Na$_{2}$ZnGe$_{2}$Se$_{6}$ [I4/mcm, #140] by BLYP -> cell volume V 1327 Å³, number of atoms in the cell 44, volume per atom 30.17 Å³
Nb6FeBi2 [P-62m] by DFT-PBEsol -> cell volume V 166.4 Å³, number of atoms in the cell 9
YBi$_{2}$O$_{4}$Br [P4/mmm, #123] by r²SCAN+rVV10 -> cell volume V (8 atoms) 136.7 Å³
NaAgIn2S4 [I-4] by vdW-DF3-opt2 -> cell volume V (16 atoms) 409.3 Å³, volume per atom 25.58 Å³
LiSrAsS$_{4}$ [I$\bar{4}$, #82] by r²SCAN+rVV10 -> cell volume V (Z = 2) 325.4 Å³
Th2S3-type Ti$_{2}$O$_{3}$ by DFT-PBE -> cell volume V 184.2 Å³, number of formula units Z 4
GeNb$_{2}$Te$_{4}$ [P2/m, #10] by r²SCAN+rVV10 -> cell volume V (7 atoms) 184.2 Å³
ScInSi2O7 [C2] by SevenNet-l3i5 (machine-learned potential) -> cell volume V (22 atoms) 267.1 Å³